| compound | space group | theory | result |
|---|---|---|---|
| Mg2P2Se6 | R-3 | rev-vdW-DF2 | volume of the unit cell (hexagonal axes, Z = 3) 716.4 Å³ |
| ZnCdBeS3 | P3m1, trigonal | PBE | volume of the unit cell 120.1 Å³; number of atoms in the cell 6 |